Crystal & Space group & Theory & Result \\
\hline
CrMn$_{2}$S$_{6}$Sb & Cm, no. 8 & r²SCAN+rVV10 & unit cell volume 403.8 Å³; number of atoms in the cell 20; volume per atom 20.19 Å³ \\
AgAu$_{2}$Mg$_{2}$Ti$_{2}$Zn & P$\bar{4}$m2, no. 115 & rVV10 & unit cell volume (Z = 1) 139.8 Å³; volume per atom 17.47 Å³ \\
B$_{4}$Ga$_{2}$Nb$_{3}$ & Immm, no. 71 & r2SCAN meta-GGA & unit cell volume 206.5 Å³; number of atoms in the cell 18; volume per atom 11.47 Å³ \\
AgGaMg$_{2}$Se$_{4}$ & I$\bar{4}$2m, no. 121 & SevenNet-0+D3(BJ) (machine-learned potential) & cell volume (16 atoms) 405.5 Å³ \\
Na4Al2TaNbO10 & Pm & PBE0 & volume of the conventional unit cell 434.9 Å³; number of formula units Z 2 \\
TiFe3Co8Al4 & Pm-3m & r2SCAN meta-GGA & cell volume (Z = 1) 185.0 Å³ \\
Mg3Sb2 & P-3m1 & vdW-DF2 & unit cell volume (Z = 1) 142.2 Å³ \\
MoTe$_{4}$V & P2/m, no. 10 & PET-OMat-S (machine-learned potential) & unit cell volume 165.1 Å³; number of atoms in the cell 6 \\
Al$_{2}$Cs$_{2}$O$_{3}$S & R$\bar{3}$m, no. 166 & DFT (PBE) & unit cell volume (hexagonal axes, 24 atoms) 502.7 Å³ \\
BaNi2As2 & C2/m & DFT (PBE) & volume of the conventional unit cell (10 atoms) 205.0 Å³ \\
Br$_{2}$F$_{5}$ & P$\bar{1}$, no. 2 & r²SCAN+rVV10 & unit cell volume (Z = 2) 235.2 Å³ \\
TiAuIn2 & P4/mmm & vdW-DF-cx & unit-cell volume 75.31 Å³; number of atoms in the cell 4; volume per atom 18.83 Å³ \\
Mg3ZnO4 & Cm & PET-OMAD-S (machine-learned potential) & volume of the conventional unit cell 190.2 Å³; number of formula units Z 2; volume per atom 11.88 Å³ \\
PbSiO4 & I-4m2 & r2SCAN meta-GGA & unit cell volume 145.3 Å³; number of atoms in the cell 12 \\
SiSe2 & P-3m1 & MACE-MPA-0+D3(BJ) (machine-learned potential) & conventional cell volume (3 atoms) 62.01 Å³ \\
Ca$_{6}$S$_{6}$Se$_{2}$Sn & Fm$\bar{3}$m, no. 225 & r2SCAN meta-GGA & unit-cell volume (Z = 4) 1514 Å³ \\
IO$_{7}$VZn$_{2}$ & Pc, no. 7 & r2SCAN meta-GGA & unit cell volume 285.1 Å³; number of atoms in the cell 22 \\
rock-salt GeC & Fm-3m & GFN1-xTB (tight binding) & unit cell volume (8 atoms) 84.97 Å³ \\
C$_{2}$NbTi & I4$_{1}$/amd, no. 141 & r2SCAN meta-GGA & cell volume V 171.5 Å³; number of atoms in the cell 16 \\
C$_{2}$MoSiTi$_{2}$ & P6$_{3}$mc, no. 186 & r2SCAN meta-GGA & conventional cell volume (12 atoms) 142.1 Å³; volume per atom 11.84 Å³ \\
FeNiPdPt & Pmmm, no. 47 & DFT (PBE) & volume of the conventional unit cell 54.55 Å³; number of formula units Z 1 \\
Ca$_{2}$CdO$_{3}$ & Immm, no. 71 & r2SCAN meta-GGA & unit cell volume 171.9 Å³; number of atoms in the cell 12 \\
Ca$_{4}$K$_{2}$O$_{21}$Si$_{8}$ & P$\bar{1}$, no. 2 & r2SCAN meta-GGA & conventional cell volume (35 atoms) 480.9 Å³ \\
2H-carborundum & - & DFT (PBE) & volume of the conventional unit cell (Z = 2) 42.00 Å³; volume per atom 10.50 Å³ \\
AlInN$_{2}$ & Pna2$_{1}$, no. 33 & PET-OMat-S (machine-learned potential) & volume of the conventional unit cell (16 atoms) 208.8 Å³ \\
BaCaZr2O6 & Imm2 & MACE-MPA-0 (machine-learned potential) & unit cell volume (20 atoms) 289.9 Å³; volume per atom 14.49 Å³ \\
Ni3Sb & P63/mmc & DFT (PBE) & cell volume 104.1 Å³; number of formula units Z 2 \\
CaLaFeCrO6 & Pc & r2SCAN meta-GGA & unit-cell volume 226.4 Å³; number of formula units Z 2 \\
BaCaTi2O6 & Pmm2 & DFT (PBEsol) & volume of the conventional unit cell 122.4 Å³; number of formula units Z 1 \\
LuYSb2 & P4/mmm & r²SCAN+rVV10 & unit cell volume 114.4 Å³; number of formula units Z 1 \\
cubic boron monophosphide & - & SevenNet-0+D3(BJ) (machine-learned potential) & cell volume (Z = 4) 90.82 Å³; volume per atom 11.35 Å³ \\
Si$_{4}$TiZr & Amm2, no. 38 & r2SCAN meta-GGA & conventional cell volume (12 atoms) 185.8 Å³ \\